Task: estimate the r²SCAN+U result for NiSrF5 (space group P21/c, no. 14).
Answer: electron density of states mass 41 m_e, effective density of conduction states at 300 K 6.5e+21 per cm³, distance to the next conduction band of its spin 0.00 eV, hole mass 2.7 m_e, hole density of states mass 10 m_e and effective density of valence states at 300 K 8.5e+20 per cm³

Q: What does r²SCAN+rVV10 give for B1 RbCl?
A: The electron density of states mass is 0.43 m_e, the effective density of conduction states at 300 K is 7e+18 per cm³, the distance to the next conduction band is 2.81 eV, the hole mass is 3.5 m_e, the hole density of states mass is 9.7 m_e and the effective density of valence states at 300 K is 7.5e+20 per cm³.

Q: What does r²SCAN+U give for MoFr3F6 (space group Fm-3m, no. 225)?
A: The electron density of states mass is 0.25 m_e, the effective density of conduction states at 300 K is 3.2e+18 per cm³, the distance to the next conduction band of its spin is 1.52 eV, the distance to the conduction bottom of the other spin is 0.11 eV, the hole mass is 45 m_e and the hole density of states mass is 35 m_e.

Task: estimate the r²SCAN+rVV10 result for Sr2CaAs2 (space group P-3m1).
Answer: electron density of states mass 0.68 m_e, effective density of conduction states at 300 K 1.4e+19 per cm³, distance to the next conduction band 1.41 eV, hole mass 0.42 m_e, hole density of states mass 0.74 m_e and effective density of valence states at 300 K 1.6e+19 per cm³

Q: What does DFT-r2SCAN give for FeAcIO6 (space group P312, no. 149)?
A: The electron density of states mass is 3.5 m_e, the effective density of conduction states at 300 K is 1.7e+20 per cm³, the distance to the next conduction band of its spin is 0.26 eV, the hole mass is 7.7 m_e, the hole density of states mass is 10 m_e and the effective density of valence states at 300 K is 8.5e+20 per cm³.

Task: estimate the DFT-r2SCAN result for TlCrPa2O8 (space group Cmmm).
Answer: electron density of states mass 0.86 m_e, effective density of conduction states at 300 K 2e+19 per cm³, distance to the next conduction band of its spin 0.78 eV, hole mass 27 m_e, hole density of states mass 16 m_e and effective density of valence states at 300 K 1.6e+21 per cm³

Q: What does r²SCAN+rVV10 give for C16H12AgClN2O4S (space group P-1, no. 2)?
A: The electron density of states mass is 4.1 m_e, the effective density of conduction states at 300 K is 2e+20 per cm³, the distance to the next conduction band is 0.21 eV, the hole mass is 7.9 m_e, the hole density of states mass is 7.7 m_e and the effective density of valence states at 300 K is 5.4e+20 per cm³.

Q: What does r²SCAN+rVV10 give for KCaTaS4 (space group P21/m)?
A: The electron density of states mass is 1.8 m_e, the effective density of conduction states at 300 K is 5.9e+19 per cm³, the distance to the next conduction band is 0.26 eV, the hole mass is 1.4 m_e, the hole density of states mass is 3.1 m_e and the effective density of valence states at 300 K is 1.4e+20 per cm³.